* rhodonite (MnO₃Si) (P-1), absolute temperature 600 K: r2SCAN+U lattice contribution to the thermal conductivity parallel to a 1.4 W/(m K), b-axis lattice thermal conductivity 1.5 W/(m K), κ_L along c 1.7 W/(m K)
* AgHg2BSe4 (I-4): r2SCAN + SOC (remark: The undoped crystal's own electrons and holes change the coefficient by 10 μV/K or more up to 10¹⁸ per cm³ at 300 K, up to 10¹⁹ at 600 K and up to 10²⁰ at 900 K, and the second set's often at heavier doping and lower temperature too. Those values, of which some even have their sign reversed, hang on the gap, and on giving electrons and holes the same relaxation time. r2SCAN usually makes a gap too narrow. HSE06 gives these bands a gap of 0.59 eV) undoped electrical conductivity over relaxation time at room temperature 0.15 ×10¹⁸ per Ω m s, undoped electrical conductivity over relaxation time at 600 K 0.85 ×10¹⁸ per Ω m s, undoped electrical conductivity over relaxation time at 900 K 2.1 ×10¹⁸ per Ω m s
* triclinic potassium molybdenum bromide (KMo₂Br₁₁) (P-1): r2SCAN+U+rVV10 volume magnetization μ_0M 0.057 T
* tetragonal intermetallic BaInGa₃ (I4mm): r2SCAN average Bader volume of Ba 27.4 Å3, average Bader volume of In 27.0 Å3, average Bader volume of Ga 22.7 Å3
* trigonal potassium lead chromium fluoride (KPbCrF₆) (P-31c): r2SCAN+U magnitude of m_s(Cr) with SOC 2.42 Bohr magnetons, total m_s (with SOC) 3.00 μB per formula unit
* SrRhPdSnSb (P4/nmm): r2SCAN plasma energy 4.24 eV, r.m.s. Fermi speed 5.81 ×10⁵ m/s, ρ_0 × λ 16.3 ×10⁻¹⁶ Ω m², lowest plasma frequency ω_p 2.39 eV, largest intraband plasma frequency 4.92 eV, resistivity–mean free path product along the best axis 12.1 ×10⁻¹⁶ Ω m²
* monoclinic KHSO₅·H₂O (C2/c): r2SCAN+rVV10 K 3p orbital occupancy per atom 6.0, barycentre of the filled part of the K 3p band referenced to the valence band edge E_v -10.41 eV, H 1s orbital occupancy per atom 0.3, barycentre of the filled part of the H 1s band referenced to the valence band edge E_v -6.22 eV, S 3p orbital occupancy per atom 1.3, barycentre of the filled part of the S 3p band referenced to the valence band edge E_v -5.68 eV
* trigonal lithium gadolinium antimonide (Li₃GdSb₂) (P-3m1): r2SCAN shifted to the HSE06 gap calculated E_onset − E_g 0.77 eV, E_onset (direct absorption, α = 10/μm) 1.30 eV, optical absorption coefficient for vertical transitions at a wavelength of 589 nm 41 per μm, ideal solar cell efficiency for a 0.5 μm thick absorber with direct absorption only 0.7 %
* monoclinic C₉H₄MnN₂O₄ (P2₁/c): HSE06 calculated bandgap 3.93 eV
* cubic PdSb₂(111)/rhombohedral B₆O(0001) interface: r2SCAN+rVV10 with HSE06 band edges (remark: this method failed a lab check: a barrier's change between two metals on one substrate) Φ_Bn 0.305 eV, Φ_Bp 2.50 eV
* hexagonal intermetallic Zr₃Li₃Cu₂ (P-62m): r2SCAN E_form 0.15 eV atom⁻¹
* tetragonal intermetallic VAgGa₂ (P4/mmm): HSE06 E_form -0.14 eV atom⁻¹
* Zn₀.₆₂₅Cd₀.₃₇₅S/AlP heterojunction, pseudomorphic on Zn₀.₃₇₅Mg₀.₆₂₅S(110): HSE06 + SOC VBO (first layer relative to the second layer) -0.689 eV, calculated E_g(first layer) 2.737 eV, calculated E_g(second layer) 2.166 eV
* RuCuAl4 (P4/nbm), (100) surface, 11.9 Å film: HSE06 calculated bandgap 0.00 eV
* ZrNbGe2Sb2 (P4mm), -3% biaxial strain in the (001) plane, other dimensions held: HSE06 (remark: without LO-TO splitting) highest-frequency Γ mode without LO–TO splitting 268 cm-1
* tetragonal neodymium iron boride (NdFe₄B₄) (P4₂/n): r2SCAN elastic tensor component C11 302 GPa, elastic tensor component C12 118 GPa, elastic tensor component C13 48.9 GPa, elastic tensor component C33 391 GPa, elastic tensor component C44 100 GPa, elastic tensor component C66 113 GPa
* tetragonal intermetallic Hf₁₆Ni₃₁HgAl₁₆ (I-4m2): LDA calculated bandgap 0.00 eV
* perovskite-type BLaRh₃, (100) surface, terminated by LaRh over Rh₂B and, on the other side, terminated by Rh₂B over LaRh: r2SCAN average surface energy 1.92 J m-2, average isotropic surface stress (positive = tensile) 2.1 N/m
* AsOF3 (P1), electrons: HSE06 + SOC absolute Seebeck coefficient S(T = 900 K) at doping level N = 1e+18 cm⁻³ -601 μV/K, absolute Seebeck coefficient S(T = 900 K) at doping level N = 1e+19 cm⁻³ -404 μV/K, absolute Seebeck coefficient S(T = 900 K) at doping level N = 1e+20 cm⁻³ -214 μV/K, absolute Seebeck coefficient S(T = 900 K) at doping level N = 1e+21 cm⁻³ -75 μV/K
* tetragonal intermetallic MoAl₄ (I4/m), (110) surface, film thickness 9.3 Å: HISS E_vac − E_F 4.12 eV
* rhombohedral cobalt aluminum oxide (CoAl₃O₆) (R3): r2SCAN+U r.m.s. amplitude of thermal vibration of Co along the c-axis at T = 298 K 0.045 Å, u_rms,⊥c(Co, 298 K) 0.044 Å, r.m.s. amplitude of thermal vibration of Al along the c-axis at T = 298 K 0.054 Å, u_rms,⊥c(Al, 298 K) 0.053 Å, r.m.s. amplitude of thermal vibration of O along the c-axis at T = 298 K 0.059 Å, u_rms,⊥c(O, 298 K) 0.056 Å
* tetragonal As₅La₈Si (I-4): r2SCAN+rVV10 net spin moment 0.00 μB/atom
* Rb6AuH3Cl2 (C2/m): HSE06 calculated direct band gap 3.52 eV, calculated E_g^SOC 3.45 eV, calculated minimum direct band gap with spin-orbit coupling 3.45 eV
* monoclinic GeNa₅P₃ (P2₁/c): r2SCAN conduction-band effective mass 1.00 m_e